1. alpha-Al2O3, Ru_{Al} center: r²SCAN with HSE06 band edges (remark: further charges may be stable) ZPL (h⁺ capture at q = -1) 4.59 eV, relaxation energy for hole capture in charge state -1 1.17 eV, mean phonon energy ħω for hole capture at q = -1 85 meV, lower-bound Huang-Rhys factor for capture of a hole by the defect with charge -1 13.9, classical barrier for nonradiative hole capture in charge state -1 2.49 eV, emission peak energy for radiative hole capture in charge state -1 3.42 eV
2. GaAlSe3 in Cc, electrons: HSE06+SOC 300 K Seebeck coefficient when doped to 1e+18 carriers per cubic centimeter -415 μV/K, 300 K Seebeck coefficient when doped to 1e+19 carriers per cubic centimeter -231 μV/K, 300 K Seebeck coefficient when doped to 1e+20 carriers per cubic centimeter -89 μV/K, 300 K Seebeck coefficient when doped to 1e+21 carriers per cubic centimeter -25 μV/K
3. TcCr8 in I4/mmm, No. 139: r2SCAN highest magnetic moment on any atom 2.43 μB, magnetisation μ_0M 0.00 T, magnitude of the spin polarization at the Fermi level 0.00 %, min(E_non-FM) − E_FM -234 meV per magnetic atom
4. TiMnCu6Sb6F42 in R-3, No. 148: r2SCAN (remark: the magnetic order is undecided) highest magnetic moment on any atom 4.22 μB, magnetisation μ_0M 0.07 T, min(E_non-FM) − E_FM 0.0 meV per magnetic atom
5. RhEu3 in Pnma, No. 62: r2SCAN ω_p 1.57 eV, root-mean-square Fermi velocity 1.89 ×10⁵ m/s, ρλ 44.1 ×10⁻¹⁶ Ω m², plasma frequency along the direction where it is lowest 1.38 eV, largest principal value of ω_p 1.79 eV, electrical resistivity times electron mean free path (ρ·λ) for transport along the best axis 37.2 ×10⁻¹⁶ Ω m²
6. Sm3Sb5O12 in I-43m: r2SCAN bulk modulus K 68 GPa
7. Mn2LaSi3 in Cmcm, No. 63: r2SCAN mean Bader effective charge Q_B of La 1.40 e, mean Bader effective charge Q_B of Mn 0.09 e, mean Bader effective charge Q_B of Si -0.53 e
8. Ga2In2Te3S3 in Cm, No. 8: r²SCAN+D3(BJ) calculated smallest direct gap 0.657 eV
9. ScHf3N4 in Cmmm: r2SCAN minimum plasma energy over polarizations 7.32 eV, plasma frequency anisotropy ω_p,mid/ω_p,max along the principal axes 0.94, solar absorptivity of a planar surface 13 %, T_vis (daylight, 10 nm thick film) 75 %, Q_LSP (−ε′/ε″) at 633 nm 10.15, spectral reflectance at 633 nm 95 %
10. SnGeSe2 in Pmc21, No. 26: GW (G₀W₀@r²SCAN) calculated minimum direct band gap 1.62 eV, quasiparticle renormalization factor Z at the VBM 0.77, QP renormalization factor Z_CBM 0.78, calculated E_g^SOC 1.22 eV, calculated SOC-corrected minimum direct gap 1.56 eV
11. Al7Ga3Zn2 in P2/m, No. 10: r2SCAN imaginary dielectric function ε_2 (interband only) at 3 eV 7.0, imaginary dielectric function ε_2 (interband only) at 5 eV 1.4
12. Rh6MoV in P4/mmm, No. 123: r2SCAN V/N 13.8 A^3/atom
13. Al8ZnPt4Ni6Ti in I-4, No. 82: r2SCAN shear modulus G 51 GPa, modulus of elasticity 141 GPa
14. UBN in Cmcm: r2SCAN magnetic moment per atom 0.00 Bohr magnetons per atom
15. Hf9In2Ga in P4/mmm: r2SCAN unscreened free-carrier plasma energy ħω_p 3.36 eV, minimum principal-axis bare plasma energy ħω_p,min 3.27 eV, lowest-energy plasmon 14.73 eV, Q_LSP (−ε′/ε″) at 633 nm 0.35, solar-weighted absorptance of an optically thick sample 38 %, luminous transmittance T_lum for a 10 nm thin film 22 %
16. GaFe in Pm-3m, No. 221, constrained to the FeAl lattice: mTASK calculated band gap 0.00 eV
17. NbV2Al in P4/mmm: r2SCAN mean Bader effective charge Q_B of Nb -0.12 e, mean Bader effective charge Q_B of V 0.18 e, mean Bader effective charge Q_B of Al -0.24 e
18. rhombohedral perovskite AlBiO3, Sb_{Bi} center, 25% Sb doping: TPSSh calculated widest gap in the density of states around E_F 3.570 eV, calculated electronic gap between occupied and empty levels 3.570 eV
19. FeAs2O7 in C2, No. 5: r²SCAN+U magnetisation μ_0M 0.38 T, spin polarization ratio at the Fermi level 100 %
20. GaMg2Ba in Cmcm, No. 63: r2SCAN absorption cross section per unit volume of a small sphere in water from 400 to 700 nm 16 μm²/μm³, absorption cross section per unit volume of a small sphere in water from 700 to 1350 nm 5.5 μm²/μm³
21. Zn3Pt4Sr2Sb in P-4m2, No. 115: r2SCAN imaginary dielectric function ε_2 (interband only) at 3 eV 8.8, imaginary dielectric function ε_2 (interband only) at 5 eV 5.6
22. Mg2ZnO3 in P-3m1: SCAN (remark: doubtful: it includes the strain energy of another functional's geometry) formation energy -2.57 eV atom⁻¹
23. L10 RhV: r2SCAN density of states at the Fermi energy 1.04 per eV per atom
24. Sr2Cu2GaAlO7 in Ima2: r²SCAN+U Cu NQCC (absolute value) 47.1 MHz, highest nuclear quadrupole resonance frequency of copper 23.5 MHz, electric field gradient V_zz at Ga -9.04 ×10²¹ V/m², asymmetry parameter of the electric field gradient at Ga 0.41, Ga NQCC (absolute value) 37.4 MHz, highest nuclear quadrupole resonance frequency of gallium 19.2 MHz
25. AlV12Ge3 in Pmmm, No. 47: r2SCAN log-log slope of magnetic moment versus volume 8.31, inverse volume compressibility 164 GPa
26. TaLiI6 in C2/m, No. 12: r²SCAN+D3(BJ) (remark: doubtful) conduction-band effective mass 0.95 m_0
27. BiCrUO6 in P-31c: r²SCAN+U shifted to the HSE06 gap n(E ⊥ c) at 589 nm 2.43, c-axis refractive index at 589 nm 2.31
28. C12N2Br2F8 in P21/c, No. 14: r²SCAN+rVV10 shortest N–N distance 1.27 Å, C–F nearest-neighbor distance 1.33 Å, shortest C–C distance 1.38 Å, C–N nearest-neighbor distance 1.39 Å, C–Br nearest-neighbor distance 1.86 Å
29. cubic HfRu(111)/fcc Au(111): r²SCAN+rVV10 interface separation energy 3.55 J/m^2, minimum atom–atom distance between film and substrate 2.63 Å, contact potential difference -1.11 eV
30. CaMgNi in Pnma: r2SCAN ω_p 4.01 eV, root-mean-square Fermi velocity 5.41 ×10⁵ m/s, ρλ 17.4 ×10⁻¹⁶ Ω m², plasma frequency along the direction where it is lowest 3.83 eV, largest principal value of ω_p 4.17 eV, electrical resistivity times electron mean free path (ρ·λ) for transport along the best axis 15.8 ×10⁻¹⁶ Ω m²
31. MoO(SO4) in P4/n, double counting: following, kelvin: 600: r²SCAN+DMFT at 600 K magnetic-ion share of the DMFT DOS at the gap edge where that share is smaller (0 if gapless or if a wide band sets the gap) 33 %
32. BiMg2Na2As in P4mm, No. 99: HSE06 calculated minimum direct band gap 0.92 eV, calculated E_g^SOC 0.47 eV, calculated SOC-corrected minimum direct gap 0.47 eV